First-principles data

Q: What does r2SCAN+rVV10 give for RbMnCrSe3 in P21/m?
A: The m*_DOS (electrons) is 8.3 mₑ, the electron effective density of states (Nc) at 300 K is 6e+20 cm⁻³, the energy of the next same-spin conduction band above the lowest conduction band is 0.00 eV, the hole mass is 0.82 mₑ, the DOS effective mass m*_DOS (holes) is 2.5 mₑ and the hole effective density of states (Nv) at 300 K is 1e+20 cm⁻³.

Task: estimate the r2SCAN+U result for monoclinic BaFeCr2O8 in C2/m, #12.
Answer: m*_DOS (electrons) 1.1 mₑ, electron effective density of states (Nc) at 300 K 3.1e+19 cm⁻³, energy of the next same-spin conduction band above the lowest conduction band 0.21 eV, separation between the spin-up and spin-down conduction band minima 0.32 eV, hole mass 4.3 mₑ and DOS effective mass m*_DOS (holes) 5.7 mₑ

Task: estimate the r²SCAN result for rhombohedral Y6PoO12 in R-3, #148.
Answer: m*_DOS (electrons) 1.3 mₑ, electron effective density of states (Nc) at 300 K 3.8e+19 cm⁻³, energy separation to the next conduction band 3.59 eV, hole mass 4.9 mₑ, DOS effective mass m*_DOS (holes) 14 mₑ and hole effective density of states (Nv) at 300 K 1.4e+21 cm⁻³

Q: What does r2SCAN+rVV10 give for triclinic C36H42O2 in P-1, #2?
A: The m*_DOS (electrons) is 4.6 mₑ, the electron effective density of states (Nc) at 300 K is 2.4e+20 cm⁻³, the energy separation to the next conduction band is 0.44 eV, the hole mass is 19 mₑ, the DOS effective mass m*_DOS (holes) is 9.5 mₑ and the hole effective density of states (Nv) at 300 K is 7.3e+20 cm⁻³.

Task: estimate the r2SCAN+U result for CsBaVF6 in Imma.
Answer: m*_DOS (electrons) 28 mₑ, electron effective density of states (Nc) at 300 K 3.7e+21 cm⁻³, energy of the next same-spin conduction band above the lowest conduction band 1.21 eV, hole mass 39 mₑ, DOS effective mass m*_DOS (holes) 26 mₑ and hole effective density of states (Nv) at 300 K 3.2e+21 cm⁻³

Task: estimate the r²SCAN result for tetragonal K4CrO5 in I4, #79.
Answer: m*_DOS (electrons) 33 mₑ, electron effective density of states (Nc) at 300 K 4.9e+21 cm⁻³, energy separation to the next conduction band 0.34 eV, DOS effective mass m*_DOS (holes) 42 mₑ, hole effective density of states (Nv) at 300 K 6.9e+21 cm⁻³ and splitting of the top two valence bands 0.72 eV

Q: What does r²SCAN give for NaAlB14 in Imma?
A: The m*_DOS (electrons) is 0.99 mₑ, the electron effective density of states (Nc) at 300 K is 2.5e+19 cm⁻³, the energy separation to the next conduction band is 1.36 eV, the hole mass is 0.84 mₑ, the DOS effective mass m*_DOS (holes) is 0.84 mₑ and the hole effective density of states (Nv) at 300 K is 1.9e+19 cm⁻³.

Q: What does r²SCAN give for monoclinic Ba5SiO4Cl6 in C2/c, #15?
A: The m*_DOS (electrons) is 0.60 mₑ, the electron effective density of states (Nc) at 300 K is 1.2e+19 cm⁻³, the energy separation to the next conduction band is 0.16 eV, the hole mass is 7.3 mₑ, the DOS effective mass m*_DOS (holes) is 5.3 mₑ and the hole effective density of states (Nv) at 300 K is 3.1e+20 cm⁻³.

Task: estimate the r2SCAN+rVV10 result for triclinic TaTe2Cl6 in P-1, #2.
Answer: m*_DOS (electrons) 2.3 mₑ, electron effective density of states (Nc) at 300 K 8.5e+19 cm⁻³, energy separation to the next conduction band 0.95 eV, hole mass 1.3 mₑ, DOS effective mass m*_DOS (holes) 3.5 mₑ and hole effective density of states (Nv) at 300 K 1.6e+20 cm⁻³

Task: estimate the r²SCAN result for orthorhombic Sr5(BO3)3Br in C2221, #20.
Answer: m*_DOS (electrons) 0.51 mₑ, electron effective density of states (Nc) at 300 K 9.3e+18 cm⁻³, energy separation to the next conduction band 0.92 eV, hole mass 3.2 mₑ, DOS effective mass m*_DOS (holes) 5.1 mₑ and hole effective density of states (Nv) at 300 K 2.9e+20 cm⁻³

Q: What does r²SCAN give for monoclinic Ca2Ag3TaO6 in C2/m, #12?
A: The m*_DOS (electrons) is 0.67 mₑ, the electron effective density of states (Nc) at 300 K is 1.4e+19 cm⁻³, the energy separation to the next conduction band is 2.06 eV, the hole mass is 2.6 mₑ, the DOS effective mass m*_DOS (holes) is 9.9 mₑ and the hole effective density of states (Nv) at 300 K is 7.8e+20 cm⁻³.

Task: estimate the r²SCAN result for HfNb(PO4)3 in R3c.
Answer: m*_DOS (electrons) 7.5 mₑ, electron effective density of states (Nc) at 300 K 5.2e+20 cm⁻³, energy separation to the next conduction band 0.00 eV, hole mass 6.2 mₑ, DOS effective mass m*_DOS (holes) 14 mₑ and hole effective density of states (Nv) at 300 K 1.4e+21 cm⁻³